lithium calcium germanate [I4̄2m, tetragonal] / hybrid DFT (HSE06) / net magnetic moment 0.00 μB/formula unit
Ag2PtCl6 [P-31m] / DFT (PBE) / total spin moment 0.00 μB/formula unit
BeGaPTe [R3m, rhombohedral] / r2SCAN+rVV10 / total spin moment 0.00 μB/formula unit
Ta6Ni16Ge7 [Fm-3m] / DFT (r2SCAN) / total spin moment 0.00 μB/formula unit